DFT results

Crystal; Symmetry; Functional; Remark; Magnetic moment [μB per formula unit]
Li3B2; R-3m; r2SCAN+rVV10; -; 0.00
Hf2B2As; R-3m; vdW-DF3-opt2; -; 0.00
LiCuPu2O8; Cmmm; r2SCAN+U; -; 0.00
Sb2RuFeO6; R3; r2SCAN meta-GGA; "doubtful: the cells may be in different spin or electronic states, so their differences needn't come from the stated change; another spin order may be lower"; 3.98
Nb2MnPd; I4/mmm; r2SCAN meta-GGA; the magnetic order is undecided; 0.00
Am4Zr3O12; P-1; r2SCAN meta-GGA; -; 0.00
FeIr3; I4/mmm; HSE06 hybrid DFT; -; 3.87
Zr4ONCl4; P-3m1; vdW-DF3-opt2; -; 0.00